1. BeNbPt2 (space group P4/mmm, tetragonal): r2SCAN meta-GGA 400–700 nm absorption cross section per volume of a sphere in water in the small-particle limit 14 μm²/μm³, 700–1350 nm absorption cross section per volume of a sphere in water in the small-particle limit 4.4 μm²/μm³
2. Pb3S2Te3Zn2 (space group Imm2, orthorhombic): AM05 average volume per atom 34 Å^3/atom
3. MoO6W (space group P-1, triclinic): r2SCAN meta-GGA average volume per atom 13 Å^3/atom
4. AlBiMg2O6 (space group R3, rhombohedral), +1.6% biaxial strain parallel to (0001): HSEsol calculated E_gap 3.0 eV
5. Br2CsGaS (space group C2/m, monoclinic): HSE06 hybrid DFT calculated Eg (direct) 4.35 eV, calculated energy gap including spin-orbit interaction 4.32 eV, ρ 3.32 g cm⁻³, ΔE vs. competing phases 15 meV/atom
6. BaCaNiF7 (space group P21/c): r2SCAN+U shifted to the HSE06 gap refractive index at 589 nm in a direction 21° from the a axis 1.54, refractive index for 589 nm light polarised parallel to the b-axis 1.61, refractive index (589 nm, 24° from c) 1.66
7. Hf4N6Sr (space group Cmcm, orthorhombic): r2SCAN meta-GGA n-type DOS effective mass 0.77 m_0, effective density of states in the conduction band at 300 K 1.7e+19 cm⁻³, energy offset of the second conduction band from the first 0.00 eV, mh 1.4 m_0, density-of-states mass md* for holes 2.4 m_0, effective DOS Nv (T = 300 K) 9.1e+19 cm⁻³
8. GeO4Si (space group Cmmm, orthorhombic), -3% biaxial strain parallel to (001): DFT (PBEsol) calculated direct band gap 3.497 eV
9. AlB2Mg2Ru5 (space group P4/mbm, tetragonal): r2SCAN meta-GGA average volume per atom 13 Å^3/atom
10. Al5P3Se3 (space group Pmm2, orthorhombic), at a temperature of 600 K: r2SCAN meta-GGA median velocity of phonons carrying heat along the best-conducting direction 2.1 km s⁻¹, median relaxation time of heat-carrying phonons along the highest-κ direction 8.1 ps
11. H5LaRu (space group P21/m, monoclinic): r2SCAN meta-GGA Ru quadrupolar coupling constant CQ (absolute value) 98.6 MHz, maximum ruthenium nuclear quadrupole resonance (NQR) frequency 28.8 MHz
12. thallium(III) phosphate (space group Cmcm, orthorhombic): r2SCAN+SOC thermoelectric power of the undoped crystal parallel to the a axis at 900 K -657 uV/K, Sb (undoped, 900 K) -574 uV/K, intrinsic c-axis thermopower at 900 K -604 uV/K